When Sc$_2$Ni$_5$As$_3$ (Cmc2$_1$, orthorhombic) is calculated with r2SCAN, the mean Sc Bader volume is 10.3 Å³, the mean Ni Bader volume is 12.9 Å³ and the mean As Bader volume is 17.7 Å³.

When AmO$_2$(H$_2$AsO$_4$)$_2$·H$_2$O (C2/c, monoclinic) is calculated with r²SCAN+rVV10, the energy above the convex hull is 15 meV per atom, the cohesive energy per atom is 4.12 eV/atom, the mass density is 4.64 g/cm3 and the SOC-corrected formation energy is -1.443 eV/atom.

When Fe$_4$Al$_3$Ge (P4/mmm, tetragonal) is calculated with r2SCAN, the mean atomic volume is 12.3 Å^3/atom.

When the (331) face of half-Heusler ZrRuTe is calculated with r²SCAN+rVV10 (remark: may be polar), the specific surface energy is 1.82 J/m2.

We ran r²SCAN with HSE06 band edges on a silicon atom occupying an arsenic lattice site (Si$_\text{As}$) in orthorhombic arsenic pentoxide (Wyck. 4a, frac. coords. 0.12 0.03 0.28) (remark: further charges may be stable) and found that its ZPL energy for electron capture by the 0 charge state is 2.49 eV, its relaxation energy for electron capture in charge state 0 is 1.23 eV, its mean phonon energy E$_{ph}$ for capture of an electron by the 0 charge state is 73 meV, its HR factor S, lower limit (e⁻ capture, charge state 0) is 16.9, its classical ΔE$_b$ for nonradiative electron capture at charge 0 is 0.32 eV and its emission maximum assuming radiative electron capture by a center of charge 0 is 1.26 eV.

When Rb3LaPu2O9 (P3m1) is calculated with r2SCAN, the mean atomic volume is 16.8 Å^3/atom.

When Se on Cd's site in Cd2TeSe (I-42d) is calculated with r²SCAN+rVV10 with HSE06 band edges (remark: further charges may be stable), the ZPL energy for electron capture by the +1 charge state is 1.23 eV, the relaxation energy for electron capture in charge state +1 is 0.52 eV, the mean phonon energy E$_{ph}$ for capture of an electron by the +1 charge state is 16 meV, the HR factor S, lower limit (e⁻ capture, charge state +1) is 33.2, the classical ΔE$_b$ for nonradiative electron capture at charge +1 is 0.24 eV and the emission maximum assuming radiative electron capture by a center of charge +1 is 0.71 eV.

When K$_3$AgU$_2$S$_6$ (C2/m, monoclinic) is calculated with r²SCAN+rVV10, the spin polarisation of the current is 100 %.

We ran r2SCAN on Ag$_2$CdSiSe$_2$S$_2$ (Fmm2, orthorhombic) (at T = 300 K) and found that its lattice thermal conductivity κ$_L$ in the a direction is 0.66 W/m·K, its κ$_L$,b is 0.63 W/m·K and its lattice thermal conductivity along the c axis is 0.45 W/m·K.

We ran r²SCAN with spin–orbit coupling on Ni$_{14}$IrGa (Amm2, orthorhombic) and found that its orbital moment μ$_L$ of Ga for spins parallel to the a axis is 0.002 Bohr magnetons.

When Ba$_2$Pd$_3$PtGa$_4$ (P$\bar{4}$m2, tetragonal) is calculated with r2SCAN, the partial DOS of Ba 5d states at E$_F$ per eV and Ba atom is 0.52, the partial DOS of Pd 4d states at E$_F$ per eV and Pd atom is 0.24, the partial DOS of Pt 5d states at E$_F$ per eV and Pt atom is 0.37, the partial DOS of Ga 4s states at E$_F$ per eV and Ga atom is 0.068 and the partial DOS of Ga 4p states at E$_F$ per eV and Ga atom is 0.60.

We ran HSE06 on Pt$_5$Rh (P$\bar{6}$2m, hexagonal) and found that its min. optical phonon freq. at Γ (imag. as negative) is -25.81 cm⁻¹.